Calculated properties

* cubic Sc-Rh compound ScRh7 (Fm-3m, #225): r²SCAN Fermi-level density of states 0.85 per eV per atom
* cubic Ir-Zn-Ga compound Ir2ZnGa (Fm-3m, #225): optB88-vdW (remark: doubtful) electronic DOS in a window of about ±0.4 eV centered on the Fermi energy 0.306 states/eV per atom
* tetragonal CuO6PoSr2 (I4/m, #87): r²SCAN magnitude of the Cu spin magnetic moment with spin-orbit coupling 0.67 μB, net spin magnetisation including spin-orbit coupling 1.00 μB per formula unit
* triclinic C10H11ClN2O2S (P-1, #2): r²SCAN+rVV10 density-of-states mass of conduction electrons 11 m₀, CB effective density of states at room temperature 8.6e+20 per cm³, energy of the next conduction band above the lowest one 0.00 eV, hole effective mass 8.4 m₀, mdh* 9.1 m₀, Nv at room temperature 6.9e+20 per cm³
* tetragonal LuAg5F8 (lutetium silver fluoride) (I-4, #82): r²SCAN electron effective mass m* 0.49 m₀
* monoclinic Ca3IrO6 (calcium iridium oxide) (P21/c, #14), (001) surface plane, O-terminated, with 2 Ca beneath, from the bulk band edges: r²SCAN CBM depth below vacuum 3.89 eV
* rhombohedral Cu-Ni-Al compound CuNiAl12 (R-3, #148), under uniaxial strain of -1% in the [11-20] direction: PET-MAD-S 1.6 (machine-learned potential) mean atomic volume 14.8 A^3/atom
* rhombohedral ordered Ga1.5Al0.5O3 (R-3, #148), interstitial H (H(i)): DD-RSH-CAM (+/-) thermodynamic transition level above the valence band edge 6.12 eV, (+/-) thermodynamic transition level below the conduction band edge 0.64 eV
* hexagonal ZnTe (zinc telluride) (P63mc, #186), +1% isotropic strain within the (0001) plane: HSE06@PBE theoretical band gap 2.03 eV; vs experiment: unstrained ZnTe (phase not stated): band gap 2.26 eV (300 K, direct; zincblende and wurtzite not distinguished)
* GaSe2 (P1): r²SCAN Debye temperature derived from elastic moduli 201.8 K
* Ba2SeCl2 (P-3m1): r²SCAN+rVV10 energy above the ground-state hull 36 meV atom⁻¹, cohesive energy per atom 4.70 eV atom⁻¹, volumetric mass density 4.18 g cm⁻³
* orthorhombic YMgGe (yttrium magnesium germanide) (Pnma, #62): r²SCAN (remark: metallic, and in good metals electrons carry most of the heat) bulk-to-shear modulus ratio 1.39, longitudinal speed of sound 5.45 km s⁻¹, transverse wave speed cT 3.30 km s⁻¹, average elastic wave velocity vm 3.65 km s⁻¹, TD 387 K, κL,min 0.85 W/m-K
* monoclinic Ba-Pd-Ag-Au compound Ba8PdAgAu2 (P2/m, #10): r²SCAN bulk modulus 16 GPa
* trigonal SrYNpO6 (strontium yttrium neptunium oxide) (P-31c, #163): r²SCAN 2p-projected electron count per O site in the occupied bands 4.7, occupied O 2p band center relative to the valence band maximum -1.79 eV
* Ca2MgWO6 (P21/c), at 300 K: r²SCAN ω at 50% κph accumulation 72 1/cm, ω at 90% κph accumulation 209 1/cm
* NiIrS4 (P21/c): r²SCAN largest local spin moment inside an integration sphere 1.26 μB, energy of the lowest competing magnetic order relative to the lowest altermagnetic order -47 meV per magnetic atom
* tetragonal Hf-Co-Ir compound Hf2CoIr (P4/mmm, #123): r²SCAN density of states at the Fermi level with spin-orbit coupling 0.50 per eV per atom, atomization energy per atom with SOC 6.51 eV atom⁻¹
* monoclinic H2Te (P21/m, #11): r²SCAN+rVV10 reflectance trough wavelength 520 nm, reflectance at the dip minimum 36 %
* Pd3Sb2 (Ibam), (010) surface, 5.4 Å film: LDA (remark: doubtful: it includes the strain energy of another functional's geometry) surface formation energy 0.89 J m-2
* quartz (O2Si) (P3221, #154), S–C defect pair (SO–CO): r²SCAN complex binding energy for (C(O)-S(O))^{+} from C(O)^{+} + S(O)^{0} (positive = bound) 2.64 eV, complex binding energy for (C(O)-S(O))^{0} from C(O)^{0} + S(O)^{0} (positive = bound) 0.49 eV
* Tl2InGaBr4 (P2/m): r²SCAN+rVV10 energy above the ground-state hull 101 meV atom⁻¹, cohesive energy per atom 2.77 eV atom⁻¹, volumetric mass density 5.54 g cm⁻³, formation enthalpy with spin-orbit coupling -0.691 eV atom⁻¹
* hexagonal RbY2TlSe4 (rubidium yttrium thallium selenide) (P-6m2, #187): PET-MAD-S 1.6 (machine-learned potential) Voigt–Reuss–Hill shear modulus 23.83 GPa, E_Hill 59.25 GPa, elastic modulus C11 73.76 GPa, elastic modulus C12 22.04 GPa, elastic modulus C13 21.66 GPa, elastic modulus C33 67.77 GPa
* HfVN2 (I41/amd): r²SCAN (remark: not the ground state) electronic DOS in a window of about ±0.2 eV centered on the Fermi energy 0.628 states/eV per atom, spin polarization P close to the Fermi level 70.69 %, largest local spin magnetic moment μ_spin 1.854 μB
* monoclinic Mn-Zn-Ga compound Mn2ZnGa2 (C2/m, #12): r²SCAN mean atomic volume 15.6 A^3/atom